DFT results

Q: What does r2SCAN+rVV10 give for the (103) surface of Ba2TeF2 (I4/mmm) (ending in F over Ba, from the bulk band edges)?
A: The surface electron affinity is 1.2 eV.

Task: estimate the BEEF-vdW result for Se_As in ordered In0.5Ga0.5As0.5Sb0.5 (P4mm, No. 99) (1 in 8).
Answer: D(E) averaged from about 0.4 eV below to about 0.4 eV above E_F 0.409 states/eV per atom

Task: estimate the HSE12s result for ZrIr2Zn (P4/mmm, No. 123).
Answer: second-order elastic constant C13 200.0 GPa, second-order elastic constant C33 297.6 GPa, second-order elastic constant C44 112.4 GPa, isotropic Poisson ratio (VRH) 0.327, longitudinal acoustic velocity (polycrystalline average) 4.830 km s⁻¹ and polycrystalline transverse sound velocity 2.451 km s⁻¹

Q: What does r2SCAN meta-GGA give for CaInSn4 (Cmmm)?
A: The electric field gradient V_zz at Ca is 0.62 ×10²¹ V/m², the η_Q(Ca) is 0.61, the Ca NQCC (absolute value) is 0.609 MHz, the highest pure quadrupole resonance frequency of calcium is 0.125 MHz, the electric field gradient V_zz at In is 7.20 ×10²¹ V/m² and the η_Q(In) is 0.57.

Q: What does strained cells' levels (r2SCAN, without spin-orbit coupling) give for BiCd2SbI4 (R3m, No. 160) (temperature: 600, bands: hse06, carriers: electrons, doping: 19)?
A: The electron deformation potential is 1.4 eV.

Q: What does HSE06 hybrid DFT give for Ga_In–N_O in cubic indium sesquioxide?
A: The (3+/2+) triple donor level above the valence band is 1.21 eV, the (3+/2+) triple donor level below the conduction band is 1.39 eV, the (2+/1+) double donor level above the valence band is 1.93 eV, the (2+/1+) double donor level below the conduction band is 0.68 eV, the (1+/0) donor level above the valence band is 1.95 eV and the (1+/0) donor level below the conduction band is 0.66 eV.

Task: estimate the HSE06 hybrid DFT result for ScAgNiGa (P-3m1, No. 164).
Answer: D(E) averaged from about 0.2 eV below to about 0.2 eV above E_F 0.346 states/eV per atom

Q: What does r2SCAN meta-GGA give for Pd8InSn2 (C2/m, No. 12)?
A: The mean Bader charge on palladium atoms is -0.30 e, the mean Bader charge on indium atoms is 0.78 e and the mean Bader charge on tin atoms is 0.83 e.

Task: estimate the r2SCAN meta-GGA result for Y3Cu2In9 (Immm) (remark: metallic, and in good metals electrons carry most of the heat).
Answer: bulk/shear modulus ratio 2.10, longitudinal wave velocity 3.86 km s⁻¹, shear wave velocity 2.08 km s⁻¹, mean sound speed 2.33 km s⁻¹, Debye temperature T_D 243 K and theoretical minimum κ_L 0.55 W m⁻¹ K⁻¹

Task: estimate the r2SCAN meta-GGA result for Cs2RbYF6 (Fm-3m, No. 225) (remark: has imaginary modes; without LO-TO splitting).
Answer: highest optical phonon frequency at Γ 492 1/cm

Q: What does HSE06 hybrid DFT give for V_Pt^{0} in Zr2PtNiGe4 (Pm, No. 6) (32-atom cell) (remark: doubtful: the cell, or its vacuum, may be too small for this result)?
A: The D(E) averaged from about 0.4 eV below to about 0.4 eV above E_F is 0.438 states/eV per atom.

Q: What does HSE06+SOC give for electrons in AgCd2GaSe4 (I-42m)?
A: The S at carrier concentration 1e+18 cm⁻³ and T = 900 K is -370 uV/K, the S at carrier concentration 1e+19 cm⁻³ and T = 900 K is -185 uV/K and the S at carrier concentration 1e+20 cm⁻³ and T = 900 K is -64 uV/K.